Compound & Symmetry & Functional & Result \\
\hline
LuInO3 & R-3 & DFT (PBEsol) & cell volume V (hexagonal axes, Z = 6) 395.0 Å³; volume per atom 13.17 Å³ \\
RhSn & P6$_3$/mmc, No. 194 & DFT-LDA & unit cell volume (Z = 2) 73.47 Å³ \\
GeNbSiZr & Pmm2, No. 25 & DFT-LDA & conventional cell volume 134.5 Å³; number of atoms in the cell 8; volume per atom 16.82 Å³ \\
AsP$_6$Sb$_5$ & P31m, No. 157 & r2SCAN+D4 & unit cell volume 326.2 Å³; number of atoms in the cell 12 \\
La$_3$O$_{14}$Ta$_2$Y$_3$ & C2, No. 5 & r2SCAN meta-GGA & volume of the conventional unit cell (44 atoms) 628.8 Å³ \\
wurtzite gallium(III) antimonide & - & HSEsol & unit cell volume 112.1 Å³; number of formula units Z 2; volume per atom 28.03 Å³ \\
CdMgP$_4$Si$_2$ & I-4, No. 82 & HSE06 hybrid DFT & volume of the unit cell 336.2 Å³; number of atoms in the cell 16; volume per atom 21.01 Å³ \\
Ag$_3$Mg$_4$Sn & R-3m, No. 166 & r2SCAN meta-GGA & unit cell volume (hexagonal axes) 463.9 Å³; number of formula units Z 3 \\